rhombohedral Ag6Ga (R-3m) by DFT (r2SCAN) → energy above the convex hull 41 meV/atom, E_coh 2.83 eV per atom, electronic density of states at the Fermi level N(EF) 0.27 per eV per atom, unrenormalised electronic heat capacity coefficient 4.55 mJ/(mol K²), D_calc 9.92 g/cc
tetragonal ordered CuGa0.5Al0.5S2 (I-4) by r2SCAN, harmonic, at constant volume → CV(298 K) from r2SCAN harmonic phonons 88.0 J/(mol K)
tetragonal HfCo2Pd (P4/mmm) by DFT (r2SCAN) → energy above the convex hull 144 meV/atom, E_coh 5.29 eV per atom, electronic density of states at the Fermi level N(EF) 0.51 per eV per atom, unrenormalised electronic heat capacity coefficient 4.80 mJ/(mol K²), D_calc 11.97 g/cc, formation energy per atom including spin-orbit coupling -0.315 eV per atom
trigonal Eu2ZnVO2Se2 (P3m1) by DFT (r2SCAN) → energy above the convex hull 238 meV/atom, E_coh 4.66 eV per atom, electronic density of states at the Fermi level N(EF) 0.37 per eV per atom, unrenormalised electronic heat capacity coefficient 6.96 mJ/(mol K²), D_calc 6.33 g/cc